Calculated properties

P-4m2 AlGaAs2(100) [zincblende (110)] on I-42d ZnSnP2(110) by r²SCAN+rVV10 with dielectric-dependent hybrid r²SCAN band edges (remark: not checked against measurements) → valence offset (film less substrate) 0.04 eV, conduction offset (film less substrate) 0.11 eV